DFT results

With r²SCAN, we obtain for cubic Laves phase Mg2La a unit cell volume (24 atoms) of 680.0 Å³.